- ordered Mg0.2Zn0.4Hg0.4Te (Cm): r²SCAN ⟨dNN⟩ (Zn site, 4-fold coordination) 2.666 Å